Computed values

r2SCAN meta-GGA gives Sc2Pd2Ga3Al in Cm an energy above the convex hull of 44 meV atom⁻¹, an atomization energy per atom of 4.34 eV/atom, a N(E_F) of 0.40 per eV per atom, an unenhanced Sommerfeld coefficient γ of 7.44 mJ/(mol K²) and a mass density of 6.63 g/cm^3. r2SCAN meta-GGA predicts that Sr2NiRh2 in Cmce has an energy above the convex hull of 11 meV atom⁻¹, an atomization energy per atom of 4.02 eV/atom, a N(E_F) of 0.50 per eV per atom, an unenhanced Sommerfeld coefficient γ of 5.85 mJ/(mol K²) and a mass density of 6.68 g/cm^3. r2SCAN meta-GGA gives Mg4Rh2AlSi in P-6m2, #187 an energy above the convex hull of 46 meV atom⁻¹, an atomization energy per atom of 3.79 eV/atom, a N(E_F) of 0.34 per eV per atom, an unenhanced Sommerfeld coefficient γ of 6.48 mJ/(mol K²) and a mass density of 4.33 g/cm^3. r2SCAN meta-GGA predicts that Pd4Cu5 in Immm has an energy above the convex hull of 30 meV atom⁻¹, an atomization energy per atom of 4.08 eV/atom, a N(E_F) of 0.37 per eV per atom, an unenhanced Sommerfeld coefficient γ of 7.92 mJ/(mol K²) and a mass density of 10.47 g/cm^3. r2SCAN+rVV10 predicts that Tl2PbSn in P4mm, #99 has an energy above the convex hull of 42 meV atom⁻¹, an atomization energy per atom of 2.79 eV/atom, a N(E_F) of 0.42 per eV per atom, an unenhanced Sommerfeld coefficient γ of 3.96 mJ/(mol K²), a mass density of 10.46 g/cm^3 and an E_form (SOC) of 0.041 eV/atom. r2SCAN meta-GGA predicts that FeNiCuGe2 in Pmma has an energy above the convex hull of 40 meV atom⁻¹, an atomization energy per atom of 4.28 eV/atom, a N(E_F) of 0.39 per eV per atom, an unenhanced Sommerfeld coefficient γ of 4.60 mJ/(mol K²) and a mass density of 8.18 g/cm^3. r2SCAN meta-GGA predicts that BaPdAu11 in C2/m has an energy above the convex hull of 11 meV atom⁻¹, an atomization energy per atom of 3.61 eV/atom, a N(E_F) of 0.28 per eV per atom, an unenhanced Sommerfeld coefficient γ of 8.6 mJ/(mol K²), a mass density of 15.78 g/cm^3 and an E_form (SOC) of -0.240 eV/atom. r2SCAN meta-GGA gives Mg2Ni6BC in Fm-3m, #225 an energy above the convex hull of 70 meV atom⁻¹, an atomization energy per atom of 4.68 eV/atom, a N(E_F) of 0.81 per eV per atom, an unenhanced Sommerfeld coefficient γ of 19.0 mJ/(mol K²) and a mass density of 6.38 g/cm^3. r2SCAN meta-GGA predicts that Na3Cr2USe6 in C2/m, #12 has an energy above the convex hull of 17 meV atom⁻¹, an atomization energy per atom of 3.83 eV/atom, a N(E_F) of 0.09 per eV per atom, an unenhanced Sommerfeld coefficient γ of 2.4 mJ/(mol K²), a mass density of 5.37 g/cm^3 and an E_form (SOC) of -1.256 eV/atom. r2SCAN meta-GGA gives MgRh4ZnAl2 in P4/mmm an energy above the convex hull of 0.0 meV atom⁻¹, an atomization energy per atom of 4.89 eV/atom, a N(E_F) of 0.26 per eV per atom, an unenhanced Sommerfeld coefficient γ of 4.88 mJ/(mol K²) and a mass density of 8.55 g/cm^3. r2SCAN+U predicts that Cu3MgFe2O8 in R-3m, #166 has an energy above the convex hull of 60 meV atom⁻¹, a N(E_F) of 0.24 per eV per atom, an unenhanced Sommerfeld coefficient γ of 8.0 mJ/(mol K²) and a mass density of 5.29 g/cm^3. r2SCAN meta-GGA gives SrCa4Pd in Immm, #71 an energy above the convex hull of 61 meV atom⁻¹, an atomization energy per atom of 2.60 eV/atom, a N(E_F) of 0.80 per eV per atom, an unenhanced Sommerfeld coefficient γ of 11.28 mJ/(mol K²) and a mass density of 2.53 g/cm^3. r2SCAN meta-GGA predicts that Sc5ZrAl2 in Pbam, #55 has an energy above the convex hull of 42 meV atom⁻¹, an atomization energy per atom of 4.38 eV/atom, a N(E_F) of 0.94 per eV per atom, an unenhanced Sommerfeld coefficient γ of 17.68 mJ/(mol K²) and a mass density of 3.56 g/cm^3. r2SCAN meta-GGA predicts that CaSc2Ni3 in P4/mmm, #123 has an energy above the convex hull of 100 meV atom⁻¹, an atomization energy per atom of 4.32 eV/atom, a N(E_F) of 0.63 per eV per atom, an unenhanced Sommerfeld coefficient γ of 8.94 mJ/(mol K²) and a mass density of 5.01 g/cm^3. r2SCAN meta-GGA gives ordered Ba0.2Sr0.8 in R-3m, #166 an energy above the convex hull of 0.0 meV atom⁻¹, an atomization energy per atom of 1.86 eV/atom, a N(E_F) of 1.04 per eV per atom, an unenhanced Sommerfeld coefficient γ of 2.46 mJ/(mol K²) and a mass density of 2.74 g/cm^3. r2SCAN meta-GGA predicts that LaRh4Bi in F-43m, #216 has an energy above the convex hull of 101 meV atom⁻¹, an atomization energy per atom of 5.02 eV/atom, a N(E_F) of 0.48 per eV per atom, an unenhanced Sommerfeld coefficient γ of 6.78 mJ/(mol K²), a mass density of 11.46 g/cm^3 and an E_form (SOC) of -0.318 eV/atom.